{"compound": "Ag2 Mg1", "space_group": "Fd-3m", "method": "PET-OMat-S (machine-learned potential)", "conventional cell volume [Å³]": 477.1, "number of formula units Z": 8}